Simulation summary

barium palladium antimonide Ba3PdSb2 (space group Pnma), antimony monovacancy (VSb) | a hydrogen-like model (on r2SCAN+rVV10's band mass) (remark: a hydrogen-like estimate) | defect's donor level by HSE06, below the conduction-band bottom 0.03 eV